Calculated properties

crystal & symmetry & functional & remark & bulk-to-shear modulus ratio & longitudinal wave velocity [km s⁻¹] & S-wave velocity V$_{S}$ [km s⁻¹] & mean sound velocity v$_{m}$ [km s⁻¹] & characteristic Debye temperature Θ [K] & minimum lattice thermal conductivity [W/(m·K)] \\
\hline
Cl$_{4}$KNbO & C2 & r2SCAN+rVV10 & - & 1.37 & 3.67 & 2.23 & 2.47 & 256 & 0.55 \\
CrMgRh$_{2}$ & P4/mmm & r2SCAN & metallic, and in good metals electrons carry most of the heat & 2.01 & 5.58 & 3.05 & 3.40 & 419 & 1.1 \\
Dy4Rh7Ge6 & Im-3m & r2SCAN & metallic, and in good metals electrons carry most of the heat & 1.74 & 5.01 & 2.86 & 3.18 & 368 & 0.90 \\
Ba$_{3}$GaMg & Cmcm & r2SCAN+rVV10 & metallic, and in good metals electrons carry most of the heat & 1.50 & 2.65 & 1.58 & 1.75 & 150 & 0.27 \\
CoO$_{6}$PtY$_{2}$ & P2$_{1}$/c & r2SCAN+U & - & 2.94 & 5.97 & 2.88 & 3.24 & 427 & 1.3 \\
B$_{2}$Nb$_{5}$Si T2 phase & - & r2SCAN & metallic, and in good metals electrons carry most of the heat & 1.44 & 7.62 & 4.58 & 5.06 & 622 & 1.6 \\
AgNi$_{2}$Pt$_{3}$ & P4/mmm & r2SCAN & metallic, and in good metals electrons carry most of the heat & 2.80 & 4.35 & 2.14 & 2.40 & 296 & 0.82 \\
BaO$_{13}$Ti$_{6}$ & P-1 & r2SCAN & - & 1.96 & 7.11 & 3.92 & 4.37 & 576 & 1.6 \\